BaSnF6 (space group Cmme) by SCAN+rVV10 -> unit cell volume (Z = 4) 460.3 Å³
LaCsSeTe (space group R3m) by DFT (PBEsol) -> unit cell volume (hexagonal axes, Z = 3) 457.9 Å³
Ca2P (space group R-3m) by rVV10 -> unit cell volume (hexagonal axes, Z = 3) 307.9 Å³
ThPoO4 (space group P4/mmm) by r2SCAN meta-GGA -> unit cell volume 84.48 Å³, number of formula units Z 1, volume per atom 14.08 Å³
Al3In3P2N3Sb (space group Pmm2) by OFR2 -> unit cell volume (Z = 1) 218.9 Å³, volume per atom 18.24 Å³
B4P2AsSb (space group Amm2) by PET-OMAD-S+D3(BJ) (machine-learned potential) -> unit cell volume 210.7 Å³, number of formula units Z 2
Ba2GdInSe5 (space group Cmc21) by r2SCAN meta-GGA -> unit cell volume 1102 Å³, number of atoms in the cell 36, volume per atom 30.62 Å³
epsilon-Ag3Sn by DFT-LDA -> unit cell volume (8 atoms) 142.2 Å³
Ru4RhPt (space group P-6m2) by DFT (PBEsol) -> unit cell volume 81.96 Å³, number of atoms in the cell 6
GaAl2P2As (space group Cm) by SevenNet-l3i5 (machine-learned potential) -> unit cell volume 519.0 Å³, number of formula units Z 4, volume per atom 21.62 Å³
TaMo2S6 (space group Cmcm) by r2SCAN meta-GGA -> unit cell volume (Z = 4) 692.6 Å³
ZnTa2O6 (space group P42212) by r²SCANh -> unit cell volume (36 atoms) 428.8 Å³, volume per atom 11.91 Å³
MnCo2Sn3 (space group Cmmm) by r2SCAN meta-GGA -> unit cell volume (Z = 2) 214.4 Å³, volume per atom 17.87 Å³
Sr16Ge16O47S (space group I4/mmm) by r²SCANh -> unit cell volume 1774 Å³, number of atoms in the cell 160
vacancy-ordered double perovskite Rb2PtCl6 by DFT (PBEsol) -> unit cell volume (36 atoms) 965.7 Å³
YZr3Cu2 (space group P4mm) by r2SCAN meta-GGA -> unit cell volume 122.7 Å³, number of atoms in the cell 6